First-principles data

Within DFT (r2SCAN), Cr2CuO8Sr (#2) is found to have a rms displacement along one axis at 298 K (Sr) of 0.138 Å, a rms displacement along one axis at 298 K (Cu) of 0.098 Å, a rms displacement along one axis at 298 K (Cr) of 0.086 Å and a rms displacement along one axis at 298 K (O) of 0.115 Å.
Within DFT (r2SCAN), Li2NpS4Sc (#10) is found to have a magnetisation of 0.29 T and a spin polarisation at Fermi level of 100 %.